tetragonal MoNi2Au [P4/mmm, no. 123] / DFT (r2SCAN) / resistivity–mean free path product along the worst axis: 10.2 ×10⁻¹⁶ Ω m²
Na3AuGe4 [Pmmn] / DFT (r2SCAN) / resistivity–mean free path product along the worst axis: 410 ×10⁻¹⁶ Ω m²
monoclinic Sc2Co2Ge2C [C2/m, no. 12] / DFT (r2SCAN) / resistivity–mean free path product along the worst axis: 37.1 ×10⁻¹⁶ Ω m²
hexagonal CoNb4S8 [P63/mmc, no. 194] / DFT (r2SCAN) / resistivity–mean free path product along the worst axis: 122 ×10⁻¹⁶ Ω m²
tetragonal MnRhGa2 [P4/mmm, no. 123] / DFT (r2SCAN) / resistivity–mean free path product along the worst axis: 18.0 ×10⁻¹⁶ Ω m²
hexagonal PrCuPb [P63/mmc, no. 194] / DFT (r2SCAN) / resistivity–mean free path product along the worst axis: 64.8 ×10⁻¹⁶ Ω m²
Mg4ZnSn [R-3m] / DFT (r2SCAN) / resistivity–mean free path product along the worst axis: 16.3 ×10⁻¹⁶ Ω m²
orthorhombic MnPd5Au6 [Cmmm, no. 65] / DFT (r2SCAN) / resistivity–mean free path product along the worst axis: 15.5 ×10⁻¹⁶ Ω m² / current spin polarization: 19 %
La2CuSi3 [Fmmm] / DFT (r2SCAN) / resistivity–mean free path product along the worst axis: 36.0 ×10⁻¹⁶ Ω m²
MgZrAgSn [Pmmm] / DFT (r2SCAN) / resistivity–mean free path product along the worst axis: 31.8 ×10⁻¹⁶ Ω m²
Mn2AsP [P-6m2] / DFT (r2SCAN) / resistivity–mean free path product along the worst axis: 22.3 ×10⁻¹⁶ Ω m²
orthorhombic V3NiPt4 [Pmmm, no. 47] / DFT (r2SCAN) / resistivity–mean free path product along the worst axis: 20.3 ×10⁻¹⁶ Ω m²
monoclinic Sc2Pd2Ga3Al [Cm, no. 8] / DFT (r2SCAN) / resistivity–mean free path product along the worst axis: 19.9 ×10⁻¹⁶ Ω m²
monoclinic Pd4Pt3Ag2 [C2/m, no. 12] / DFT (r2SCAN) / resistivity–mean free path product along the worst axis: 14.4 ×10⁻¹⁶ Ω m² / current spin polarization: 7 %
tetragonal TaRh4In3 [P4/mmm, no. 123] / DFT (r2SCAN) / resistivity–mean free path product along the worst axis: 14.8 ×10⁻¹⁶ Ω m²
orthorhombic YbGa2Ge3 [Cmc21, no. 36] / DFT (r2SCAN) / resistivity–mean free path product along the worst axis: 193 ×10⁻¹⁶ Ω m²